Simulation summary

We ran PBEsol on hcp Zn (space group P63/mmc) (+2.4% biaxial strain in the (0001) plane) and found that its electrical resistivity at 300 K is 7 micro-ohm cm. Measurements on unstrained Zn (hexagonal, P63/mmc) find a resistivity of 5.99 μΩ cm (300 K).

We ran PET-MAD-S 1.6 (machine-learned potential) on C2MoTaW (space group R3m) and found that its G_H is 127.3 GPa, its Young's modulus (Voigt–Reuss–Hill average) is 329.8 GPa, its single-crystal elastic constant C11 is 413.3 GPa, its single-crystal elastic constant C12 is 175.8 GPa, its single-crystal elastic constant C13 is 199.7 GPa and its single-crystal elastic constant C33 is 441.4 GPa.